According to DFT (r2SCAN), orthorhombic CrMn$_{2}$B$_{4}$ (chromium manganese boride) [Immm] has a shortest B–B distance of 1.70 angstrom, a nearest-neighbour Mn–B distance of 2.14 angstrom and a nearest-neighbour Cr–B distance of 2.28 angstrom. According to r²SCAN+U, monoclinic HgV$_{4}$Cl$_{8}$ (mercury vanadium chloride) [C2/m] has a nearest-neighbour V–Cl distance of 2.49 angstrom and a shortest Hg–Hg distance of 3.64 angstrom. According to r²SCAN+rVV10, monoclinic Hg$_{2}$TcF$_{5}$ (mercury technetium fluoride) [C2/m] has a nearest-neighbour Tc–F distance of 1.91 angstrom and a nearest-neighbour Hg–F distance of 2.54 angstrom. According to r²SCAN+rVV10, orthorhombic Pb$_{3}$Se$_{2}$S [Immm] has a nearest-neighbour Pb–S distance of 2.98 angstrom and a nearest-neighbour Pb–Se distance of 3.04 angstrom. According to r²SCAN+rVV10, monoclinic C$_{16}$H$_{14}$CaN$_{2}$O$_{4}$ [C2/c] has a nearest-neighbour C–H distance of 1.08 angstrom, a nearest-neighbour C–O distance of 1.25 angstrom, a nearest-neighbour C–N distance of 1.32 angstrom, a shortest C–C distance of 1.36 angstrom and a nearest-neighbour Ca–O distance of 2.35 angstrom. At the DFT (r2SCAN) level, trigonal Na$_{3}$BrCl$_{2}$ [P$\bar{3}$m1] shows a nearest-neighbour Na–Cl distance of 2.83 angstrom and a nearest-neighbour Na–Br distance of 2.93 angstrom. According to r²SCAN+U, rhombohedral TlAg$_{2}$CeBr$_{6}$ (thallium silver cerium bromide) [R3] has a nearest-neighbour Ag–Br distance of 2.87 angstrom, a nearest-neighbour Ce–Br distance of 2.93 angstrom and a nearest-neighbour Tl–Br distance of 3.24 angstrom. According to DFT (r2SCAN), rhombohedral intermetallic NpCo$_{2}$ [R3m] has a shortest Co–Co distance of 2.42 angstrom and a nearest-neighbour Np–Co distance of 2.85 angstrom. According to DFT (r2SCAN), orthorhombic Ta$_{2}$Nb$_{4}$Si$_{5}$ (tantalum niobium silicide) [Ibam] has a nearest-neighbour Nb–Si distance of 2.47 angstrom, a shortest Si–Si distance of 2.50 angstrom and a nearest-neighbour Ta–Si distance of 2.59 angstrom. At the DFT (r2SCAN) level, monoclinic intermetallic WRh$_{4}$Ir$_{2}$Pt$_{2}$ [C2/m] shows a nearest-neighbour Rh–Ir distance of 2.64 angstrom, a nearest-neighbour W–Ir distance of 2.67 angstrom and a nearest-neighbour Ir–Pt distance of 2.70 angstrom. According to DFT (r2SCAN), tetragonal intermetallic TiVW$_{6}$ [P4/mmm] has a nearest-neighbour V–W distance of 2.71 angstrom, a shortest W–W distance of 2.71 angstrom and a nearest-neighbour Ti–W distance of 2.73 angstrom. According to DFT (r2SCAN), tetragonal intermetallic La$_{6}$CoIrIn$_{2}$ [I4/mmm] has a nearest-neighbour La–Co distance of 2.54 angstrom, a nearest-neighbour La–Ir distance of 2.77 angstrom and a nearest-neighbour La–In distance of 3.78 angstrom. According to DFT (r2SCAN), trigonal intermetallic CaLa [P$\bar{3}$m1] has a shortest La–La distance of 3.73 angstrom and a shortest Ca–Ca distance of 3.87 angstrom. According to DFT (r2SCAN), tetragonal intermetallic MgVNi$_{14}$ [P4/mmm] has a shortest Ni–Ni distance of 2.44 angstrom, a nearest-neighbour Mg–Ni distance of 2.49 angstrom and a nearest-neighbour V–Ni distance of 2.49 angstrom. According to r²SCAN+rVV10, monoclinic K$_{2}$CeMgS$_{4}$ (potassium cerium magnesium sulfide) [P2/m] has a nearest-neighbour Ce–S distance of 2.68 angstrom, a nearest-neighbour Mg–S distance of 2.68 angstrom and a nearest-neighbour K–S distance of 3.14 angstrom. At the DFT (r2SCAN) level, tetragonal BaNd$_{2}$ZnO$_{5}$ (barium neodymium zinc oxide) [I4/mcm] shows a nearest-neighbour Zn–O distance of 1.95 angstrom, a nearest-neighbour Nd–O distance of 2.32 angstrom and a nearest-neighbour Ba–O distance of 2.89 angstrom.